Computed values

Formula; Space group; System; Functional; Result
ordered Sr₁.₅Ca₀.₅CuSb; No. 115; -; PBEsol; volume per atom 27.8 Å^3/atom
Sc4InAl; P-6m2; +3% shear strain between [0001] and [1-100]; LDA (VWN); electronic density of states near the Fermi level (within about 0.2 eV) 1.426 states/eV per atom
Mg₂CoRhAs₂; No. 72; -; r2SCAN; "main component Vzz of the EFG tensor at Mg -1.28 ×10²¹ V/m²; asymmetry parameter η of the Mg EFG tensor 0.07; absolute value of the nuclear quadrupole coupling constant of magnesium 6.15 MHz; highest ν_NQR(Mg) 1.84 MHz; main component Vzz of the EFG tensor at Co 1.37 ×10²¹ V/m²; asymmetry parameter η of the Co EFG tensor 0.08"
CaTi₃O₇; No. 62; -; r2SCAN; "convex hull distance ΔE_hull 92 meV/atom; cohesive energy (E_coh) 6.57 eV per atom; density 3.37 g/cc"
KInTe₂; No. 140; -; AMSET (on r²SCAN's bands); "electron mobility in the photodiode 85.0 cm²/Vs; hole mobility in the photodiode 14.8 cm²/Vs"
C15 NbCr₂; No. 227; +1.5% biaxial (001) strain at constant perpendicular cell length; HSE06; lowest zone-centre optic mode frequency (negative when imaginary) 187.6 1/cm
Y₂AuMg; No. 225; +2% isotropic strain within the (111) plane; r2SCAN; "a-axis lattice constant 7.407 Å; density 6.529 g/cc; mean NN distance 3.128 Å; minimum first-shell distance around Au 3.117 Å; maximum distance from Au to its first-shell neighbors 3.237 Å; relative change in the (111) interplanar spacing -1.225 %"
Ca2(OH)2BrCl; P3m1; -; HSE06; calculated electronic band gap 5.80 eV